Calculations on GeNiZr [No. 129] with rSCAN yield a unit cell volume of 94.55 Å³ and a number of formula units Z of 2.
With PET-OMAD-S (machine-learned potential), we obtain for InAl3N4 [Pm] a unit-cell volume of 93.00 Å³ and a number of atoms in the cell of 8.
Calculations on Al2Si2O7 [Fd-3m] with rSCAN yield a unit cell volume of 722.4 Å³ and a number of formula units Z of 8.
Calculations on Cr$_2$CuNi [No. 123] with PET-OMat-S (machine-learned potential) yield a volume of the conventional unit cell of 45.42 Å³ and a number of formula units Z of 1.
Calculations on BeNNa [No. 131] with r²SCAN+rVV10 yield a volume of the conventional unit cell of 72.42 Å³ and a number of atoms in the cell of 6.
Calculations on Ge$_6$NbTi$_2$ [No. 21] with r²SCAN+SOC yield a cell volume V of 286.0 Å³ and a number of formula units Z of 2.
With PET-OMat-S (machine-learned potential), we obtain for Nb$_3$Se$_{10}$V [No. 1] a unit cell volume (14 atoms) of 331.9 Å³.
Calculations on Mo$_2$O$_8$SnW [No. 12] with r2SCAN yield a unit cell volume (Z = 4) of 542.4 Å³.
Calculations on Sr2Co2ScN3 [P2/m] with r2SCAN yield a volume of the conventional unit cell of 1291 Å³, a number of formula units Z of 10 and a volume per atom of 16.14 Å³.
With r²SCAN+U, we obtain for Na3AlCr2O6 [C2/m] a unit cell volume (Z = 2) of 237.8 Å³ and a volume per atom of 9.910 Å³.
Calculations on B$_2$BeW$_2$ [No. 71] with r2SCAN yield a volume of the conventional unit cell (Z = 2) of 98.20 Å³.
Calculations on Lu$_2$O$_7$Si$_2$ [No. 14] with r2SCAN yield a cell volume of 272.9 Å³, a number of formula units Z of 2 and a volume per atom of 12.41 Å³.
With PET-OMAD-S (machine-learned potential), we obtain for Al$_4$As$_3$CdSbSe [No. 6] a unit cell volume of 499.2 Å³ and a number of formula units Z of 2.
Calculations on CNbSTa [No. 44] with SevenNet-0 (machine-learned potential) yield a unit-cell volume (8 atoms) of 113.2 Å³.
Calculations on BiMg2AlTe2 [P3m1] with r²SCAN+rVV10 yield a cell volume (6 atoms) of 197.0 Å³.
With r2SCAN, we obtain for LiMo$_3$N$_4$ [No. 7] a unit cell volume (Z = 2) of 155.0 Å³ and a volume per atom of 9.690 Å³.
Calculations on In$_2$N$_5$Sc$_2$Y [No. 139] with PBEsol yield a unit-cell volume of 249.1 Å³ and a number of atoms in the cell of 20.
With r2SCAN, we obtain for Ge$_6$Li [No. 63] a volume of the conventional unit cell of 611.7 Å³ and a number of formula units Z of 4.
Calculations on NaLiZnSiSe4 [Pc] with PBEsol yield a conventional cell volume of 392.1 Å³ and a number of atoms in the cell of 16.
With r2SCAN, we obtain for Nb$_3$O$_6$Sr [No. 182] a cell volume of 282.2 Å³, a number of formula units Z of 2 and a volume per atom of 14.11 Å³.
Calculations on Pb$_2$ScSe$_6$Ta [No. 225] with PBE yield a unit cell volume of 1084 Å³ and a number of atoms in the cell of 40.
With PBEsol, we obtain for BeMn$_3$Te$_4$ [No. 8] a unit cell volume (Z = 2) of 430.9 Å³.
Calculations on Ge$_7$Sn [No. 215] with PET-OMAD-S (machine-learned potential) yield a unit cell volume (8 atoms) of 193.7 Å³.
Calculations on Mn$_4$O$_8$Sr [No. 14] with r2SCAN yield a unit cell volume of 602.2 Å³ and a number of atoms in the cell of 52.
With r2SCAN, we obtain for B$_6$LuTa$_2$ [No. 191] a unit cell volume (9 atoms) of 86.67 Å³.
With PBEsol, we obtain for Heusler AlRu$_2$Ti a unit-cell volume of 219.5 Å³ and a number of atoms in the cell of 16.
With PET-OMat-S (machine-learned potential), we obtain for Al$_2$N$_5$Sc$_2$Y [No. 12] a volume of the conventional unit cell of 220.7 Å³, a number of atoms in the cell of 20 and a volume per atom of 11.04 Å³.
With MACE-MPA-0 (machine-learned potential), we obtain for KLaHfBiO6 [F-43m] a cell volume V (40 atoms) of 607.9 Å³ and a volume per atom of 15.20 Å³.
With HSE06, we obtain for CSi [No. 12] a unit cell volume of 171.5 Å³, a number of atoms in the cell of 16 and a volume per atom of 10.72 Å³.
Calculations on CdMgS$_3$Zn [No. 186] with MACE-MPA-0 (machine-learned potential) yield a unit cell volume (Z = 2) of 278.5 Å³.
Calculations on BaSi$_4$Y [No. 191] with PET-OMat-S (machine-learned potential) yield a volume of the conventional unit cell (Z = 2) of 266.7 Å³ and a volume per atom of 22.22 Å³.
With MACE-MPA-0 (machine-learned potential), we obtain for Sr4Ti3O10 [I4/mmm] a unit cell volume (34 atoms) of 441.5 Å³ and a volume per atom of 12.99 Å³.